Computed values

compound	symmetry	system	method	remark	specific surface energy [J/m^2]
AgBiNi₃Sn₂	Cm, no. 8	(010) slab, 10.4-Å-thick slab	GGA-PBEsol	-	1.05
Ge₃SnTe₄	R3m, no. 160	(0001) slab	r2SCAN+rVV10	-	0.42
Mo₄PtTa₅	P4/mmm, no. 123	(110) slab, 4.6-Å-thick slab	r²SCAN	-	2.69
Sr3Au2Sn	P4/mmm	(101) surface, 10.8 Å film	HSE	doubtful: it includes the strain energy of another functional's geometry	0.70
Ni₃Sn₄	C2/m, no. 12	(001) slab, non-spin-polarized	r²SCAN	-	0.98
CeO₄Sr₂	Pbam, no. 55	(110) slab, outermost layer Sr, subsurface O	r²SCAN	-	1.06
CSe2	Cmce	(021) surface	r2SCAN+rVV10	-	0.14
Cs₂ORb	P3̄m1, no. 164	(011̄4) slab	r2SCAN+rVV10	perhaps lowered by a distortion	0.07